Calculated properties

Task: estimate the DFT (r2SCAN) result for CaYRh2In4 (Amm2).
Answer: mean Bader basin volume (Ca) 14.0 Å³, mean Bader basin volume (Y) 17.0 Å³, mean Bader basin volume (Rh) 24.0 Å³ and mean Bader basin volume (In) 23.9 Å³

Task: estimate the DFT (r2SCAN) result for Ca2Ti6O11N2 (Cm).
Answer: mean Bader basin volume (Ca) 13.4 Å³, mean Bader basin volume (Ti) 7.1 Å³, mean Bader basin volume (O) 14.3 Å³ and mean Bader basin volume (N) 13.7 Å³

Q: What does r²SCAN+rVV10 give for Ba3SiS5 (I4/mcm)?
A: The mean Bader basin volume (Ba) is 26.2 Å³, the mean Bader basin volume (Si) is 5.3 Å³ and the mean Bader basin volume (S) is 31.0 Å³.

Task: estimate the r²SCAN+rVV10 result for KTl3Th2Te6 (C2/m).
Answer: mean Bader basin volume (K) 21.3 Å³, mean Bader basin volume (Tl) 33.4 Å³, mean Bader basin volume (Th) 24.7 Å³ and mean Bader basin volume (Te) 46.4 Å³

Task: estimate the DFT (r2SCAN) result for Y2CoP (P2_1/m).
Answer: mean Bader basin volume (Y) 16.5 Å³, mean Bader basin volume (Co) 23.4 Å³ and mean Bader basin volume (P) 25.9 Å³

Q: What does DFT (r2SCAN) give for CaAg2Al2 (I4/mmm)?
A: The mean Bader basin volume (Ca) is 14.9 Å³, the mean Bader basin volume (Ag) is 31.0 Å³ and the mean Bader basin volume (Al) is 13.5 Å³.

Q: What does DFT (r2SCAN) give for YbNiIn4 (Cmcm)?
A: The mean Bader basin volume (Yb) is 18.1 Å³, the mean Bader basin volume (Ni) is 16.6 Å³ and the mean Bader basin volume (In) is 24.2 Å³.

Task: estimate the DFT (r2SCAN) result for YNiPdGe2 (I-4m2).
Answer: mean Bader basin volume (Y) 15.7 Å³, mean Bader basin volume (Ni) 14.4 Å³, mean Bader basin volume (Pd) 19.0 Å³ and mean Bader basin volume (Ge) 18.3 Å³

Task: estimate the DFT (r2SCAN) result for Ce2P3N7 (C2/c).
Answer: mean Bader basin volume (Ce) 18.3 Å³, mean Bader basin volume (P) 3.5 Å³ and mean Bader basin volume (N) 14.2 Å³

Q: What does r²SCAN+rVV10 give for CsNaHgSe2 (Cmme)?
A: The mean Bader basin volume (Cs) is 39.6 Å³, the mean Bader basin volume (Na) is 10.0 Å³, the mean Bader basin volume (Hg) is 29.6 Å³ and the mean Bader basin volume (Se) is 41.4 Å³.

Q: What does DFT (r2SCAN) give for TiMo2Al (F-43m)?
A: The mean Bader basin volume (Ti) is 10.4 Å³, the mean Bader basin volume (Mo) is 19.7 Å³ and the mean Bader basin volume (Al) is 12.3 Å³.

Q: What does DFT (r2SCAN) give for NaCuMgS2 (P2/c)?
A: The mean Bader basin volume (Na) is 10.4 Å³, the mean Bader basin volume (Cu) is 19.2 Å³, the mean Bader basin volume (Mg) is 6.0 Å³ and the mean Bader basin volume (S) is 35.2 Å³.

Task: estimate the r²SCAN+rVV10 result for K2ReOBr5 (I4mm).
Answer: mean Bader basin volume (K) 22.4 Å³, mean Bader basin volume (Re) 13.7 Å³, mean Bader basin volume (O) 19.6 Å³ and mean Bader basin volume (Br) 35.6 Å³

Task: estimate the r²SCAN+U result for TiVMo2O6 (R3).
Answer: mean Bader basin volume (Ti) 7.0 Å³, mean Bader basin volume (V) 9.4 Å³, mean Bader basin volume (Mo) 12.4 Å³ and mean Bader basin volume (O) 11.9 Å³

Q: What does DFT (r2SCAN) give for LaMgReO6 (P312)?
A: The mean Bader basin volume (La) is 19.2 Å³, the mean Bader basin volume (Mg) is 4.5 Å³, the mean Bader basin volume (Re) is 8.5 Å³ and the mean Bader basin volume (O) is 14.6 Å³.

Q: What does DFT (r2SCAN) give for Sr2Bi2O5 (P2_1/m)?
A: The mean Bader basin volume (Sr) is 17.6 Å³, the mean Bader basin volume (Bi) is 24.2 Å³ and the mean Bader basin volume (O) is 17.4 Å³.

Q: What does DFT (r2SCAN) give for TlGd(PO4)2 (I-4m2)?
A: The mean Bader basin volume (Tl) is 14.2 Å³, the mean Bader basin volume (Gd) is 13.5 Å³, the mean Bader basin volume (P) is 2.8 Å³ and the mean Bader basin volume (O) is 14.2 Å³.

Q: What does r²SCAN+rVV10 give for Rb3LiPu2S6 (C2/m)?
A: The mean Bader basin volume (Rb) is 27.2 Å³, the mean Bader basin volume (Li) is 4.3 Å³, the mean Bader basin volume (Pu) is 18.9 Å³ and the mean Bader basin volume (S) is 33.0 Å³.

Task: estimate the DFT (r2SCAN) result for Zr2TaGa2 (P4/mbm).
Answer: mean Bader basin volume (Zr) 15.2 Å³, mean Bader basin volume (Ta) 22.5 Å³ and mean Bader basin volume (Ga) 20.2 Å³

Q: What does DFT (r2SCAN) give for PdPt7Si2 (I4/mmm)?
A: The mean Bader basin volume (Pd) is 14.2 Å³, the mean Bader basin volume (Pt) is 17.9 Å³ and the mean Bader basin volume (Si) is 6.9 Å³.

Q: What does r²SCAN+rVV10 give for LiSbBr4 (P2/m)?
A: The mean Bader basin volume (Li) is 3.9 Å³, the mean Bader basin volume (Sb) is 20.2 Å³ and the mean Bader basin volume (Br) is 37.2 Å³.

Q: What does r²SCAN+rVV10 give for KInSe2 (C2/c)?
A: The mean Bader basin volume (K) is 22.5 Å³, the mean Bader basin volume (In) is 20.6 Å³ and the mean Bader basin volume (Se) is 40.9 Å³.

Q: What does DFT (r2SCAN) give for V5Mo4Fe (P4/mmm)?
A: The mean Bader basin volume (V) is 10.8 Å³, the mean Bader basin volume (Mo) is 17.7 Å³ and the mean Bader basin volume (Fe) is 15.2 Å³.

Task: estimate the DFT (r2SCAN) result for Ca2Sn (P63/mmc).
Answer: mean Bader basin volume (Ca) 16.6 Å³ and mean Bader basin volume (Sn) 56.9 Å³